We ran r2SCAN+rVV10 on PbMgO4Te (space group Pnma, No. 62) and found that its unit cell volume (Z = 4) is 436.8 Å³.